With DFT-PBEsol, we obtain for TaCo2ScO6 [R3, No. 146] (remark: doubtful: the cells may be in different spin or electronic states, so their differences needn't come from the stated change) a unit cell volume (hexagonal axes) of 308.8 Å³, a number of formula units Z of 3 and a volume per atom of 10.29 Å³.
Calculations on CaMg2P2 [P-3m1] with PET-OMat-S (machine-learned potential) yield a unit cell volume (5 atoms) of 108.9 Å³ and a volume per atom of 21.78 Å³.
Calculations on Nb2CS MAX phase [P63/mmc] with DFT (LDA) yield a unit cell volume (8 atoms) of 105.2 Å³.
With DFT-HSE06, we obtain for Ga3Au2Ca [P6/mmm, No. 191] a unit cell volume (Z = 1) of 115.8 Å³.
With r2SCAN+rVV10, we obtain for ZnBa2Ge2OS6 [P-421m, No. 113] a unit cell volume (24 atoms) of 591.8 Å³.
With DFT-r2SCAN, we obtain for TiMn4N4 [P-43m, No. 215] a unit cell volume (Z = 1) of 104.9 Å³ and a volume per atom of 11.65 Å³.
With MACE-MPA-0+D3(BJ) (machine-learned potential), we obtain for Ti2SnPb3O9 [P4/mmm, No. 123] a unit cell volume (15 atoms) of 191.8 Å³.
Calculations on MgBa2C6O6N6 [R-3, No. 148] with DFT-r2SCAN yield a unit cell volume (hexagonal axes) of 717.6 Å³, a number of formula units Z of 3 and a volume per atom of 11.39 Å³.
With DFT-PBEsol, we obtain for FeZr5HfAs2 [Amm2, No. 38] a unit cell volume of 335.3 Å³ and a number of formula units Z of 2.
Calculations on L10 MnIr with DFT-PBEsol yield a unit cell volume of 25.28 Å³ and a number of formula units Z of 1.
With r2SCAN+rVV10, we obtain for Be3HgI6 [R-3, No. 148] a unit cell volume (hexagonal axes, 60 atoms) of 1946 Å³.
Calculations on GaIn2N3 [Cc, No. 9] with DFT-PBE yield a unit cell volume of 348.0 Å³ and a number of atoms in the cell of 24.
With DFT-r2SCAN, we obtain for In2Au [I4/mmm, No. 139] a unit cell volume of 902.9 Å³, a number of atoms in the cell of 36 and a volume per atom of 25.08 Å³.
Calculations on PbSrSTe [R3m, No. 160] with DFT-HSE06 yield a unit cell volume (hexagonal axes) of 378.5 Å³, a number of atoms in the cell of 12 and a volume per atom of 31.54 Å³.
With DFT (LDA), we obtain for PuGe3 [Pm-3m, No. 221] (remark: not the ground state) a unit cell volume of 70.93 Å³ and a number of atoms in the cell of 4.
Calculations on AuRh5 [P4/mmm, No. 123] with DFT-PBEsol yield a unit cell volume of 84.48 Å³, a number of formula units Z of 1 and a volume per atom of 14.08 Å³.
Calculations on SnHfO4 [P-4m2, No. 115] with DFT-PBE yield a unit cell volume (6 atoms) of 69.82 Å³ and a volume per atom of 11.64 Å³.
With DFT-HSE06, we obtain for TeO3 [R-3c, No. 167] a unit cell volume (hexagonal axes, 24 atoms) of 276.7 Å³.
With GFN1-xTB (tight binding), we obtain for NiIr8 [I4/mmm, No. 139] a unit cell volume of 272.4 Å³ and a number of atoms in the cell of 18.
With DFT-PBEsol, we obtain for SiCO4 [P21] a unit cell volume (12 atoms) of 128.0 Å³ and a volume per atom of 10.67 Å³.
With DFT (LDA), we obtain for SnSiGe2 [P3m1, No. 156] a unit cell volume of 94.94 Å³ and a number of formula units Z of 1.
Calculations on Ta3Y2TlO12 [P2/c, No. 13] with DFT-r2SCAN yield a unit cell volume (36 atoms) of 453.2 Å³.
With PET-OMAD-S (machine-learned potential), we obtain for PbMgK2I6 [Fm-3m, No. 225] a unit cell volume of 1716 Å³, a number of atoms in the cell of 40 and a volume per atom of 42.91 Å³.
With DFT-PBEsol, we obtain for spinel Cr2NiO4 [Fd-3m, No. 227] a unit cell volume of 554.8 Å³ and a number of atoms in the cell of 56.
Calculations on GaTlSeTe [P-6m2, No. 187] with DFT (LDA) yield a unit cell volume (8 atoms) of 236.1 Å³.
With DFT (LDA), we obtain for GaInSc2N4 [C2, No. 5] a unit cell volume of 349.2 Å³ and a number of atoms in the cell of 32.
Calculations on RhLa2 [R-3m, No. 166] with DFT-r2SCAN yield a unit cell volume (hexagonal axes, 9 atoms) of 289.5 Å³.
With DFT (LDA), we obtain for ZnTe [P63mc, No. 186] a unit cell volume (Z = 4) of 215.9 Å³.
With DFT-PBEsol, we obtain for SnSi5 [P-3m1, No. 164] a unit cell volume of 265.3 Å³, a number of atoms in the cell of 12 and a volume per atom of 22.11 Å³.
With PBE+U, we obtain for CoO [I-4m2, No. 119] a unit cell volume (4 atoms) of 49.27 Å³ and a volume per atom of 12.32 Å³.
Calculations on LiAu3 [Pm-3m] with DFT (LDA) yield a unit cell volume of 62.57 Å³ and a number of formula units Z of 1.
With DFT-PBEsol, we obtain for RhLuNaSb [P-42m, No. 111] a unit cell volume of 323.2 Å³ and a number of formula units Z of 4.